## BaPd5 (P6/mmm, no. 191)
DFT (r2SCAN) results
(1/ρ)(dρ/dT) at 300 K: 0.35 % per K
ρ(77 K): 5.7 uOhm cm
300 K resistivity of a 8 nm line along the most conductive of the three axes: 28 uOhm cm
300 K current-weighted mean free path of conduction electrons: 5.0 nm
Drude relaxation time at 300 K: 10 fs
Wiedemann–Franz electronic thermal conductivity at 300 K: 27 W/mK

## PtAg3 (Pm-3m, no. 221)
PBEsol+SOC results
(1/ρ)(dρ/dT) at 300 K: 0.35 % per K
ρ(77 K): 0.61 uOhm cm
300 K resistivity of a 8 nm line along the most conductive of the three axes: 15 uOhm cm
300 K current-weighted mean free path of conduction electrons: 35 nm
Drude relaxation time at 300 K: 34 fs
Wiedemann–Franz electronic thermal conductivity at 300 K: 230 W/mK

## ThRhSi3 (I4mm, no. 107)
DFT (r2SCAN) results
(1/ρ)(dρ/dT) at 300 K: 0.38 % per K
ρ(77 K): 4.3 uOhm cm
300 K resistivity of a 8 nm line along the most conductive of the three axes: 39 uOhm cm
300 K current-weighted mean free path of conduction electrons: 6.9 nm
Drude relaxation time at 300 K: 9.9 fs
Wiedemann–Franz electronic thermal conductivity at 300 K: 24 W/mK

## YRh4Ge6 (I-42m, no. 121)
DFT (r2SCAN) results
(1/ρ)(dρ/dT) at 300 K: 0.35 % per K
ρ(77 K): 12 uOhm cm
300 K resistivity of a 8 nm line along the most conductive of the three axes: 57 uOhm cm
300 K current-weighted mean free path of conduction electrons: 4.7 nm
Drude relaxation time at 300 K: 8.6 fs
Wiedemann–Franz electronic thermal conductivity at 300 K: 11 W/mK

## Sc5AsS5 (C2/m, no. 12)
DFT (r2SCAN) results
(1/ρ)(dρ/dT) at 300 K: 0.39 % per K
ρ(77 K): 2.5 uOhm cm
300 K resistivity of a 8 nm line along the most conductive of the three axes: 36 uOhm cm
300 K current-weighted mean free path of conduction electrons: 8.7 nm
Drude relaxation time at 300 K: 14 fs
Wiedemann–Franz electronic thermal conductivity at 300 K: 29 W/mK

## Ni2GeSi (Pmc21, no. 26)
DFT (r2SCAN) results
(1/ρ)(dρ/dT) at 300 K: 0.38 % per K
ρ(77 K): 1.3 uOhm cm
300 K resistivity of a 8 nm line along the most conductive of the three axes: 17 uOhm cm
300 K current-weighted mean free path of conduction electrons: 14 nm
Drude relaxation time at 300 K: 18 fs
Wiedemann–Franz electronic thermal conductivity at 300 K: 74 W/mK

## hcp Mg
DFT (r2SCAN) results
(1/ρ)(dρ/dT) at 300 K: 0.38 % per K
ρ(77 K): 0.52 uOhm cm
300 K resistivity of a 8 nm line along the most conductive of the three axes: 13 uOhm cm
300 K current-weighted mean free path of conduction electrons: 27 nm
Drude relaxation time at 300 K: 22 fs
Wiedemann–Franz electronic thermal conductivity at 300 K: 180 W/mK

## Sc4SbS2 (Cmcm, no. 63)
PBEsol+SOC results
(1/ρ)(dρ/dT) at 300 K: 0.37 % per K
ρ(77 K): 11 uOhm cm
300 K resistivity of a 8 nm line along the most conductive of the three axes: 76 uOhm cm
300 K current-weighted mean free path of conduction electrons: 5.2 nm
Drude relaxation time at 300 K: 16 fs
Wiedemann–Franz electronic thermal conductivity at 300 K: 10 W/mK